Calculated properties

[DFT-PBE] Ta2AsP in Imm2, orthorhombic: unit cell volume (8 atoms) = 134.2 Å³